## LaZn11Al [C2/m, #12]
DFT-r2SCAN results
mean atoms-in-molecules (AIM) basin volume for La: 21.8 Å3
mean atoms-in-molecules (AIM) basin volume for Zn: 15.7 Å3
mean atoms-in-molecules (AIM) basin volume for Al: 11.9 Å3

## RbCuMgS2 [Cmme, #67]
DFT-PBEsol results
V/N: 23.6 A^3/atom

## GeV2MoO10 [P4/n, #85]
r²SCAN+U results
theoretical density: 4.06 g/cc
energy above the convex hull of competing phases: 29 meV/atom

## Ru2Zn3 [P4_132, #213]
DFT-r2SCAN results
absorptive part of the interband relative permittivity at 0.5 eV: 49
absorptive part of the interband relative permittivity at 0.75 eV: 38
absorptive part of the interband relative permittivity at 1 eV: 29
absorptive part of the interband relative permittivity at 1.25 eV: 38
absorptive part of the interband relative permittivity at 1.5 eV: 34
absorptive part of the interband relative permittivity at 2 eV: 32

## Pd12Cu6Al [R-3, #148]
DFT-r2SCAN results
mean Bader effective charge Q_B of Pd: -0.28 e
mean Bader effective charge Q_B of Cu: 0.25 e
mean Bader effective charge Q_B of Al: 1.85 e

## Y3O4Br [Cmcm, #63], selenium-on-bromine substitution, in the growth limit that most favours this defect
r²SCAN with HSE06 band edges results
defect formation enthalpy with the Fermi energy at midgap: 0.23 eV

## CdPuO2(TeO3)2 [C2/m, #12]
r²SCAN+rVV10 results
size of the spin moment per plutonium atom with spin-orbit interaction included: 1.53 μB
total spin moment M_spin with spin–orbit coupling (SOC): 1.89 μB per formula unit

## SrCu2O3 [Cmmm, #65], hafnium-on-strontium substitution, 1 out of 6
DFT-r2SCAN results
ΔE_sub: -1.06 eV

## RbAu2Pb2 [C2/m, #12]
DFT-r2SCAN results
density of states at the Fermi level with spin-orbit coupling: 0.32 per eV per atom

## SnGeO4 [I41md]
rigid-ion Morse (force field) results
V/N: 10.7 A^3/atom

## arsenopyrite-type CoSb2, electron transport
r²SCAN+SOC results
remark: The undoped crystal's own electrons and holes change the coefficient by 10 μV/K or more up to 10²¹ per cm³ at 300 K, up to 10²¹ at 600 K and up to 10²¹ at 900 K, and the second set's often at heavier doping and lower temperature too. Those values, of which some even have their sign reversed, hang on the overlap, and on giving electrons and holes the same relaxation time. HSE06 gives these bands no gap
thermopower at 600 K for a doping level of 1e+18 cm⁻³: -1 μV/K
thermopower at 600 K for a doping level of 1e+19 cm⁻³: -3 μV/K
thermopower at 600 K for a doping level of 1e+20 cm⁻³: -23 μV/K
thermopower at 600 K for a doping level of 1e+21 cm⁻³: -96 μV/K

## Re2FeGe [I-4m2], (111) surface
DFT-r2SCAN results
workfunction: 4.57 eV

## Li4SeO5 [C2/c, #15]
DFT-r2SCAN results
O a-axis RMS displacement at 298 K: 0.079 Å
root mean square displacement (RMSD) of O along the crystallographic b axis at 298 K: 0.089 Å
rms displacement of O along c at 298 K: 0.086 Å

## C14H8Hg2I4S6 [P-1, #2], (001) in-plane biaxial strain of +2.25%
r²SCAN+D3(BJ) results
remark: doubtful
electron effective mass m*: 2.37 m_e

## La2AgAu4Ge3 [P-4m2]
DFT-r2SCAN results
calculated energy band gap: 0.00 eV

## ZrSiO4 [I41/amd], F on O's site
DFT-HSE06 results
remark: shallow levels aren't counted
highest stable charge state: 1 e

## NiV2Te6 [C2/m, #12]
DFT-HSE06 results
calculated energy band gap: 0.00 eV

## Rb2PaBr2Cl4 [I4/mmm, #139]
r²SCAN+rVV10 results
electron effective mass m_n* (density of states): 8.6 m_e
effective density of states in the conduction band at 300 K: 6.3e+20 cm^-3
energy of the next same-spin conduction band above the lowest conduction band: 0.01 eV
energy separation to the opposite-spin conduction band minimum: 0.44 eV
m_h* (DOS): 24 m_e
effective density of states for holes at T = 300 K: 2.9e+21 cm^-3

## MnNi9Ga2 [P4/mmm, #123]
DFT-r2SCAN results
volume scaling exponent of the magnetic moment: 0.93
bulk modulus under hydrostatic loading: 194 GPa

## ZnV2O6(001) with a CaF2(111) overlayer
r²SCAN+rVV10 results
W_sep: 0.72 J m-2
shortest interfacial contact distance: 2.05 Å
interfacial dipole: -0.73 eV

## La2NiAuC [P4/mmm, #123]
DFT-r2SCAN results
E_form: -0.51 eV/atom

## ScVAu4 [P4/mmm], Ag substituting for Au (next to 5 Au, 4 Sc and 1 V), 1 in 16
DFT-PBEsol results
density of states within about 0.4 eV of the Fermi energy: 0.557 states/eV per atom
spin polarisation in the vicinity of the Fermi level: 40.62 %
net spin magnetic moment per cell: 5.732 μB
maximum local spin moment: 1.607 μB

## CuZn2AlTe4 [I-42m]
r²SCAN+SOC results
intrinsic electrical conductivity in the a direction divided by the relaxation time at 900 K: 0.00038 ×10¹⁸ per Ω m s
intrinsic σ/τ along c at 900 K: 0.00034 ×10¹⁸ per Ω m s

## Ba8MgZn2 [C2/m]
DFT-r2SCAN results
volume scaling exponent of the magnetic moment: 2.01
bulk modulus under hydrostatic loading: 11.1 GPa